{"compound": "W2Mo2Se3Te5", "space_group": "Cm", "system": "at 4 GPa", "method": "r²SCAN+rVV10", "longest distance from Mo to its first shell of neighbours [Å]": 2.703, "change in volume [%]": -7.373}